DFT results

Compound & Symmetry & Functional & Result \\
\hline
HfZr$_3$Si$_4$ & Pm, monoclinic & r2SCAN meta-GGA & electric field gradient (EFG) V$_{zz}$ at hafnium nuclei -3.29 ×10²¹ V/m²; EFG asymmetry (Hf) 0.55; magnitude of e²qQ/h at the Hf site 268 MHz; highest ν$_{NQR}$(Hf) 55.6 MHz \\
BiK$_2$RbI$_6$ & R3 & r2SCAN+rVV10 & electric field gradient (EFG) V$_{zz}$ at rubidium nuclei 1.40 ×10²¹ V/m²; EFG asymmetry (Rb) 0.00; magnitude of e²qQ/h at the Rb site 4.53 MHz; highest ν$_{NQR}$(Rb) 2.27 MHz; electric field gradient (EFG) V$_{zz}$ at bismuth nuclei -0.62 ×10²¹ V/m²; EFG asymmetry (Bi) 0.00 \\
LaPd$_2$Sb$_2$ & I4/mmm, tetragonal & r2SCAN meta-GGA & electric field gradient (EFG) V$_{zz}$ at lanthanum nuclei -1.19 ×10²¹ V/m²; EFG asymmetry (La) 0.00; magnitude of e²qQ/h at the La site 5.91 MHz; highest ν$_{NQR}$(La) 1.27 MHz; electric field gradient (EFG) V$_{zz}$ at palladium nuclei -0.31 ×10²¹ V/m²; EFG asymmetry (Pd) 0.00 \\
AgGe$_2$Te$_4$ & P$\bar{4}$2m, tetragonal & r2SCAN+rVV10 & electric field gradient (EFG) V$_{zz}$ at tellurium nuclei -48.4 ×10²¹ V/m²; EFG asymmetry (Te) 0.65 \\